DFT results

crystal	space group	theory	remark	result
Nd3GaO6	Cmc21	hybrid DFT (HSE06)	4f levels left out	calculated least direct gap 5.45 eV; calculated band gap with spin-orbit coupling 5.26 eV
DyRuSi	Pnma	DFT (r2SCAN)	-	interband ε2 (3 eV) 15; interband ε2 (5 eV) 9.1